When TaRh3Si (Cmmm) is calculated with r²SCAN, the net magnetic moment is 0.00 μB per formula unit.
When monoclinic RaBeSe₂ (#12) is calculated with r²SCAN+rVV10, the magnetic moment per formula unit is 0.00 μB.
We ran PBE on hexagonal Hf₃ZrN₄ (#187) and found that its total spin moment is 0.00 μB/formula unit.
When rhombohedral PbSn₂GeTe₄ (#160) is calculated with r²SCAN+rVV10, the net magnetisation per formula unit is 0.00 Bohr magnetons.
We ran r²SCAN on monoclinic Ba₂ZnS₃ (#12) and found that its magnetic moment is 0.00 μB per formula unit.
When rhombohedral Hf₃MoC₄ (#166) is calculated with r²SCAN, the magnetic moment is 0.00 μB/formula unit.
We ran LDA on monoclinic Mg₃CoF₈ (#12) (remark: another spin order may be lower) and found that its magnetic moment is 3.0 μB per formula unit.
We ran r²SCAN on tetragonal Fe₆RuPd (#99) (remark: the magnetic order is undecided) and found that its magnetic moment per formula unit is 0.00 μB.
We ran r²SCAN+U on rhombohedral CoF₄ (#148) and found that its net magnetisation per formula unit is 3.0 Bohr magnetons.
We ran r²SCAN+U on LuVO₃ perovskite and found that its total spin moment per formula unit is 2.0 μB.
We ran r²SCAN on inverse Heusler Ti₂CoGa (remark: doubtful) and found that its magnetic moment per formula unit is 2.00 μB.
We ran WC on trigonal BaFeRuO₆ (#149) (remark: doubtful) and found that its magnetic moment is 0.05 μB per formula unit.
We ran r²SCAN on Cs2TlIBr2 (P-3m1) and found that its magnetic moment per formula unit is 0.00 μB.
We ran r²SCAN+rVV10 on Ag2PuBr8 (C2/m) and found that its net magnetic moment is 0.00 μB/formula unit.
When monoclinic GaPO₄ (#12) is calculated with PBE, the total moment μ_tot is 0.00 μB per formula unit.
We ran GAM on orthorhombic Co₅Ge₃ (#65) (remark: other calculations of this phase find no net moment) and found that its net moment per formula unit is 1.47 μB.